| Formula | Space group | System | Method | Result |
|---|---|---|---|---|
| AuMg$_2$Sr | Cmcm | V$_{Mg}^{×}$, Mg-rich | r2SCAN meta-GGA | unrelaxed defect formation energy 1.32 eV |
| Au$_5$MgBa$_{12}$ | Immm | - | r2SCAN meta-GGA | Au–Au nearest-neighbor distance 3.02 Å; distance between the nearest barium and gold atoms 3.26 Å; distance between the nearest barium and magnesium atoms 4.00 Å |
| CuNi$_4$Ti | F$\bar{4}$3m | - | r2SCAN meta-GGA | DOS at E$_F$ 0.59 per eV per atom |
| HfGeO$_4$ | I4$_1$/a | F$_{O}$, in the growth that favours it most | r2SCAN with HSE06 band edges | defect formation energy with E$_F$ halfway between the VBM and CBM 0.51 eV |
| CuMgP | F$\bar{4}$3m | - | PET-OMAD-S (machine-learned potential) | v$_L$ (polycrystal) 5.917 km/s; transverse sound velocity v$_t$ of the polycrystalline aggregate 3.233 km/s; Debye characteristic temperature from elastic data 426.2 K |
| stibioclaudetite (SbAsO$_3$) | - | - | r2SCAN+rVV10 | hole effective mass along b 2.1 m₀; hole effective mass m$_h$* at 9° from the (001) normal 3.3 m₀; m$_h$* (9° from a) 8.4 m₀ |
| ZnAg$_2$SbS$_4$ | I$\bar{4}$ | - | r2SCAN meta-GGA | DOS at E$_F$ 0.30 per eV per atom |
| BiPt$_4$Ca | F$\bar{4}$3m | - | r2SCAN meta-GGA | per-atom electron population of the occupied Pt(5d) states 9.1; normalized first moment of the occupied Pt 5d projected density of states about E$_F$ -3.21 eV; per-atom electron population of the occupied Bi(6s) states 1.9; normalized first moment of the occupied Bi 6s projected density of states about E$_F$ -11.13 eV; per-atom electron population of the occupied Bi(6p) states 3.1; normalized first moment of the occupied Bi 6p projected density of states about E$_F$ -3.99 eV |
| perovskite MgNaF$_3$ (100) | Pnma | outermost layer 2 F, subsurface Na | r2SCAN meta-GGA | γ$_{surf}$ 0.82 J m⁻² |
| SiSe$_2$ | P2$_1$/c | self-trapped hole (STH) | r2SCAN+rVV10 | stabilisation energy of the self-trapped state 0.02 eV; energy level above the valence band maximum 0.22 eV; energy cost of the lattice distortion 0.20 eV |
| ordered Hf$_{0.5}$Zr$_{0.5}$Zn$_2$ | F$\bar{4}$3m | - | LAK | D(E) averaged from about 0.4 eV below to about 0.4 eV above E$_F$ 0.901 states/eV per atom |
| InMgSc | P$\bar{6}$2m | - | r2SCAN meta-GGA | distance between the nearest magnesium and indium atoms 2.81 Å; distance between the nearest scandium and indium atoms 3.11 Å |